First-principles data

Formula  Symmetry  System  Method  Result
orthorhombic Sr2Zn5Al  No. 63  -  r2SCAN meta-GGA  states at the Fermi level 0.56 per eV per atom
SnSO4  P-1  -  r²SCAN+rVV10 shifted to the HSE06 gap  refractive index at 589 nm (at 35° from c) 1.91; refractive index at 589 nm (at 13° from a) 1.92; refractive index at 589 nm (at 38° from b) 1.98
elpasolite Rb2KScF6  Fm-3m  -  r2SCAN meta-GGA  field gradient Vzz (Rb) 0.00 ×10²¹ V/m²; field gradient Vzz (K) 0.00 ×10²¹ V/m²; field gradient Vzz (Sc) 0.00 ×10²¹ V/m²; field gradient Vzz (F) 0.97 ×10²¹ V/m²; field gradient's asymmetry (F) 0.00
C15 Laves phase CeIr2  -  (110) slab, outermost layer a half layer of CeIr, subsurface Ir  r2SCAN meta-GGA  tensile surface stress averaged over directions 1.9 N/m